DFT results

When CaHF (calcium fluoride hydride) [F-43m, cubic] is calculated with hybrid DFT (HSE06), the strong optical absorption onset E_onset at 10 μm⁻¹ is 6.567 eV, the optical reflectivity at a wavelength of 589 nm is 5.347 %, the n at 589 nm is 1.602, the optical constant k at λ = 589 nm is 0.000, the n at 193 nm is 2.186 and the optical constant k at λ = 193 nm is 0.009.

In experiments on GeSe2 (phase not stated), the refractive index is 2.83 (at 589 nm, middle principal value). When GeSe2 (germanium(IV) selenide) [I-42d, tetragonal] is calculated with hybrid DFT (HSE06), the strong optical absorption onset E_onset at 10 μm⁻¹ is 3.048 eV, the optical reflectivity at a wavelength of 589 nm is 22.89 %, the n at 589 nm is 2.834, the optical constant k at λ = 589 nm is 0.000, the n at 193 nm is 1.934 and the optical constant k at λ = 193 nm is 1.960.

We ran SOGGA11 on As2S3 (diarsenic trisulfide) [P21/m, monoclinic] (at the lattice parameters of Sb2S3) (remark: doubtful) and found that its strong optical absorption onset E_onset at 10 μm⁻¹ is 1.049 eV.

In experiments on unstrained Ge (diamond, Fd-3m), the refractive index is 4 (300 K). We ran revPBE0 on ST12 germanium (under biaxial strain of -1.5% in the (100) plane) and found that its strong optical absorption onset E_onset at 10 μm⁻¹ is 2.139 eV, its optical reflectivity at a wavelength of 589 nm is 49.54 %, its n at 589 nm is 5.724, its optical constant k at λ = 589 nm is 0.397, its n at 193 nm is 1.110 and its optical constant k at λ = 193 nm is 3.135.

When Bi2Se3 (bismuth triselenide) [P-421c, tetragonal] is calculated with hybrid DFT (HSE06), the strong optical absorption onset E_onset at 10 μm⁻¹ is 2.070 eV, the optical reflectivity at a wavelength of 589 nm is 43.16 %, the n at 589 nm is 4.753, the optical constant k at λ = 589 nm is 0.592, the n at 193 nm is 0.914 and the optical constant k at λ = 193 nm is 1.922.

Measurements on BiFeO3 (R3c) find a refractive index of 3.22 (at 600 nm, 298 K, polycrystalline film, spectroscopic ellipsometry). We ran DFT (r2SCAN) on BiFeO3 (BFO) [R-3c, rhombohedral] and found that its strong optical absorption onset E_onset at 10 μm⁻¹ is 1.959 eV, its optical reflectivity at a wavelength of 589 nm is 31.76 %, its n at 589 nm is 3.461, its optical constant k at λ = 589 nm is 0.621, its n at 193 nm is 1.822 and its optical constant k at λ = 193 nm is 1.946.

When Mg2HgZnS4 [Cm, monoclinic] (under biaxial strain of +3% in the (010) plane) is calculated with hybrid DFT (HSE06), the strong optical absorption onset E_onset at 10 μm⁻¹ is 3.522 eV, the optical reflectivity at a wavelength of 589 nm is 16.51 %, the n at 589 nm is 2.369, the optical constant k at λ = 589 nm is 0.011, the n at 193 nm is 2.743 and the optical constant k at λ = 193 nm is 0.967.

When Tl2InWO3F3 [R3, rhombohedral] is calculated with hybrid DFT (HSE06), the strong optical absorption onset E_onset at 10 μm⁻¹ is 3.886 eV, the optical reflectivity at a wavelength of 589 nm is 11.50 %, the n at 589 nm is 2.026, the optical constant k at λ = 589 nm is 0.000, the n at 193 nm is 2.248 and the optical constant k at λ = 193 nm is 0.950.